Computed values

## tetragonal CaMnGe [P4/nmm, #129]
r²SCAN results
S11 + S12 at 0 K: 9.56 1/TPa
0 K compliance matrix element S13: -3.82 1/TPa
0 K compliance matrix element S33: 14.2 1/TPa

## orthorhombic Y2Ni3Si5 [Ibam, #72]
r²SCAN results
V/N: 15 Å3/atom